crystal	space group	case	theory	remark	result
Zr₄HfAlN₆	C2/m, #12	ε_biax = -1% in the (001) plane	r²SCAN	-	V/N 13 Å3/atom
C₂₄H₂₆Cd₂N₄O₁₀	P-1, #2	-	r2SCAN+rVV10	-	bulk modulus B_0 21 GPa
Ca2GaGeN	P21/m	electrons	HSE06+SOC	-	max. power factor/τ (T = 300 K) 13 ×10¹⁰ W/(m K² s); max. power factor/τ (T = 600 K) 30 ×10¹⁰ W/(m K² s); max. power factor/τ (T = 900 K) 45 ×10¹⁰ W/(m K² s)
CsInSe₂	C2/c, #15	-	r2SCAN+rVV10	-	E above hull 0.0 meV/atom; cohesive energy 3.36 eV atom⁻¹; density 4.78 g cm⁻³
Ba₅Bi₂OTe	P4/mmm, #123	p-type carriers	HSE06+SOC	-	thermoelectric power at 600 K and a carrier density of 1e+18 cm⁻³ 360 uV/K; thermoelectric power at 600 K and a carrier density of 1e+19 cm⁻³ 213 uV/K; thermoelectric power at 600 K and a carrier density of 1e+20 cm⁻³ 60 uV/K
Hg2SiF8	C2/m	-	HSE	-	computed band gap 3.8 eV
Ca₂Pd₂Al	Immm, #71	-	r²SCAN	-	hyperbolic bandwidth 0.00 eV; average interband ε₂ between 800 and 2500 nm 34
TiS (titanium monosulfide)	P-6m2, #187	-	r²SCAN	metallic, and in good metals electrons carry most of the heat	B/G ratio 1.40; v_l 8.08 km/s; transverse speed of sound 4.89 km/s; Debye sound velocity v_D 5.40 km/s; Debye temperature θ_D 654 K; minimal lattice thermal conductivity (k_min) 1.6 W/(m K)
Sr₃Zn₄Sn₂	C2/m, #12	-	r²SCAN	-	principal component of the electric field gradient at the tin site 2.36 ×10²¹ V/m²; η of the EFG at Sn 0.22
MnFe5Al6	Cmmm	-	r²SCAN	-	principal component of the electric field gradient at the manganese site 4.67 ×10²¹ V/m²; η of the EFG at Mn 0.04; absolute value of eQV_zz/h at the manganese nucleus 37.3 MHz; highest ν_NQR(Mn) 11.2 MHz
Rb₂CdGeTe₄	I-42m, #121	-	TPSSh	-	computed band gap 1.3 eV
Rb₄La₃CeSe₈	R-3m, #166	temperature: 600 K	r2SCAN+rVV10	-	cubic anharmonic force as a percentage of the harmonic force at classical thermal displacements 29; percentage of the inverse lifetime of heat-carrying phonons due to four-phonon collisions 16
GeTe₂O₆	C2/c, #15	-	r²SCAN	-	electron effective mass m* 2.40 m0
InAs (111)A (F-43m)/Bi₂Te₂Se (0001) (R-3m) junction	-	-	r2SCAN+rVV10	-	ideal work of separation 0.383 J/m2; smallest cross-interface atomic separation 3.20 Å
Pb3CdSe4	R-3m	-	AMSET without the carriers' screening of phonons (r2SCAN's bands fitted to HSE06's, with spin-orbit coupling)	-	AMSET-calculated hole mobility μ_h at 600 K 63 cm²/(V s); maximum p-type power factor at 600 K from AMSET 3.4 μW/(cm K²); p-type Seebeck coefficient S (10¹⁹ cm⁻³, 600 K, AMSET) 185 uV/K; figure of merit zT at 600 K and optimal hole doping, using an assumed value of κ_l 0.17; AMSET-calculated p-type mobility at 600 K along the axis with the second-highest mobility 66 cm²/(V s); Fröhlich scattering rate for holes in the pristine material at 600 K 122.8 per ps
Tl2PaU2S6	C2/m	-	r2SCAN+rVV10	-	V/N 29 Å3/atom
KH2At	P21/m	-	r2SCAN+rVV10	-	in-plane conduction-band effective mass 0.36 m0; electron effective mass m_n* (density of states) 0.51 m0; electron effective density of states (Nc) at 300 K 9.2e+18 per cm³; energy separation between the two lowest conduction bands 0.91 eV; effective mass of a hole (m*_h) 1.6 m0; in-plane hole effective mass 1.1 m0
Zr₃NiN	Cmcm, #63	-	optB88-vdW	doubtful: it includes the strain energy of another functional's geometry	ΔH_f -1.1 eV atom⁻¹
HfMoSe4	C2/m	-	r2SCAN+rVV10	-	⟨d_NN⟩ (Mo site, 6-fold coordination) 2.597 Å
Ta2CoB2	Immm	-	r²SCAN	-	Fermi-level DOS including spin-orbit effects 0.39 per eV per atom; cohesive energy per atom with spin-orbit coupling (SOC) 7.10 eV atom⁻¹
Sr₂Rh₃Ir	R-3m, #166	(01-12) facet, top layer a half-occupied layer of Rh, then Sr	r²SCAN	-	γ_surf 1.4 J/m2
TiMo2	Fd-3m	-	SevenNet-l3i5 (machine-learned potential)	-	V/N 17 Å3/atom
Fe2PtAu3Ir2	Pmmm	-	r²SCAN	-	electronic DOS in a window of about ±0.2 eV centered on the Fermi energy 0.685 states/eV per atom; electron spin polarization in an energy window around E_F -50.54 %; maximum atom-resolved spin moment 3.436 μB
LaInS₃	Pnma, #62	point defect Inᵢ, in the growth regime where the defect forms most readily	r2SCAN with HSE06 band edges	further charges may be stable	formation energy at the VBM for charge state +3 -0.23 eV; formation energy at the VBM for charge state +1 1.99 eV